Calculated properties

Zr6IrSb2 [P-62m], +1.2% equibiaxial strain in (0001) by r²SCAN -> a-axis lattice constant 7.970 Å, c-axis lattice parameter 3.628 Å, mass density 8.179 g/cc, average nearest-neighbor distance ⟨dNN⟩ 2.878 Å, min. Ir–1NN distance 2.690 Å, largest Ir–ligand distance in the first coordination shell 2.690 Å
ω-tungsten diboride by r²SCAN -> a-axis lattice constant 3.010 Å, c-axis lattice parameter 13.971 Å [measured: a = 2.983, c = 13.879 Å (hexagonal)]
Pb4S2SeTe [R-3m] by r²SCAN -> a-axis lattice constant 4.359 Å, c-axis lattice parameter 42.65 Å
ScAg2O4 [I41/a], +2% equibiaxial strain in (001) by r²SCAN -> a-axis lattice constant 5.859 Å, c-axis lattice parameter 9.652 Å, mass density 6.509 g/cc, average nearest-neighbor distance ⟨dNN⟩ 2.110 Å, min. O–1NN distance 2.085 Å, largest O–ligand distance in the first coordination shell 2.316 Å